Crystal  Symmetry  Case  Functional  Result
ZrNb3C4  Pmmm, #47  -  PET-MAD-S 1.6 (machine-learned potential)  frequency of the lowest Γ-point optical mode (negative values denote imaginary frequencies) 109.6 cm^-1
TiGe3  I4/mmm, #139  on the lattice of TiGa3  GGA-PBEsol  frequency of the lowest Γ-point optical mode (negative values denote imaginary frequencies) 68.38 cm^-1
α-MgSO4  -  -  GW (G₀W₀@r2SCAN)  calculated bandgap energy 9.73 eV
TiMoC2  R-3m, #166  -  GGA-PBE  net spin moment 0.00 μ_B/atom